PBEsol gives TlAsF6 [R-3, rhombohedral] (+3% biaxial strain in the (11-20) plane) (remark: doubtful: two programs disagree under PBEsol) a lowest zone-center optical phonon frequency (negative if imaginary) of 22.95 cm-1.
r2SCAN predicts that Cu5Zn2 [C2/c, monoclinic] has a formation energy of -0.07 eV per atom.
r2SCAN predicts that Cu2MgSiTeSe3 [Cm, monoclinic] has a calculated VBM–CBM gap of 1.12 eV.
r2SCAN predicts that YZn10Al2 [Fmmm, orthorhombic] has a per-atom electron population of the occupied Y(4d) states of 2.9, a centroid of the occupied Y 4d PDOS (E_F = 0) of -2.38 eV, a per-atom electron population of the occupied Zn(3d) states of 10, a centroid of the occupied Zn 3d PDOS (E_F = 0) of -8.01 eV, a per-atom electron population of the occupied Al(3p) states of 3.2 and a centroid of the occupied Al 3p PDOS (E_F = 0) of -4.44 eV.
r2SCAN gives TiN on AlSb(001) an interface energy per unit area of 1.56 J/m^2.
r2SCAN gives SrPdZn [P-6m2] an average net Bader charge per Sr atom of 1.38 e, an average net Bader charge per Pd atom of -1.17 e and an average net Bader charge per Zn atom of -0.21 e.
r2SCAN shifted to the HSE06 gap+SOC gives CsTaI6 [C2/c] a refractive index along the b axis at 589 nm of 2.90, a 589 nm refractive index along an indicatrix axis inclined at 3° to a of 3.04 and a n (λ = 589 nm, E nearly ⊥ ab) of 3.07.
PBEsol+D3 gives MgAs2 [I4122] a formation energy of -0.32 eV per atom.
PET-OMat-S (machine-learned potential) predicts that Hf3ZrN4Se2 [Cm] has a transverse acoustic velocity v_T in polycrystalline form of 3.005 km/s and a Debye temperature from elastic wave velocities of 401.9 K.
HSE06 gives Sc9O3N7 [Cm, monoclinic] a calculated smallest direct gap of 1.78 eV.
PBEsol gives Sc3BN [R-3m, rhombohedral] a modulus of rigidity (G) of 63 GPa and an elastic modulus of 159 GPa.
r2SCAN+rVV10 gives YPSe2S2 [P-1] (at 300 K) a median speed of heat-carrying phonons along the highest-κ direction of 1.8 km/s and a median lifetime of phonons carrying heat along the best-conducting direction of 16 ps.
r2SCAN gives the (103) surface of SrBe2P2 [I4/mmm] a surface ionization potential of 4.12 eV.
r2SCAN+SOC predicts that hole carriers in beta-BaZrF6 has a S (600 K, doping 1e+18 cm⁻³) of 809 μV K⁻¹, a S (600 K, doping 1e+19 cm⁻³) of 611 μV K⁻¹, a S (600 K, doping 1e+20 cm⁻³) of 414 μV K⁻¹ and a S (600 K, doping 1e+21 cm⁻³) of 222 μV K⁻¹.
HSE06 predicts that ScHfN2 [P63/mmc, hexagonal] has a calculated VBM–CBM gap of 0.00 eV.
r2SCAN gives Zr5Nb [P-62m] a real relative permittivity (n² − k²) at 633 nm of -6.9 and an imaginary part of the relative permittivity at 633 nm of 32.
r2SCAN predicts that FeRh9Pt2 [P4/mmm, tetragonal] has a saturation magnetization of 0.29 T and a spin polarisation P(E_F) of 0.0 %.
r2SCAN gives YMgIn [P-62m, hexagonal] a bulk resistivity at room temperature of 36.0 μΩ·cm.
r2SCAN gives Ca2Rh3GaGe4 [P-4m2, tetragonal] a calculated VBM–CBM gap of 0.00 eV.
HISS predicts that LiNbFeSn [F-43m] has a calculated VBM–CBM gap of 1.39 eV.
r2SCAN+rVV10 with HSE06 band edges predicts that Pm on In's site in InAl4Sb5 [Imm2] (remark: 4f levels left out) has a (0/1−) CTL above the VBM of 1.46 eV and a (0/1−) CTL below the CBM of 0.14 eV.
HSE06 predicts that a neutral Cl vacancy in CsCl (CsCl-type, charge 0, unpaired electrons: 1) (remark: this method missed its lab check) has an E_form vs. ½ Cl2(g) of 4.60 eV.
r2SCAN+rVV10 predicts that Nd3AgSiSe7 [P63, hexagonal] (remark: 4f levels left out) has a calculated smallest direct gap of 1.91 eV.
r2SCAN gives Mg3Hf4Co4Cu3Sb7 [R3, rhombohedral] a magnetization M of 0.00 Bohr magnetons per atom.